DFT results

When Al₃InSc₂N₆ (P-3m1, no. 164) is calculated with SCAN (remark: doubtful: it includes the strain energy of another functional's geometry), the formation energy is -1.3 eV per atom.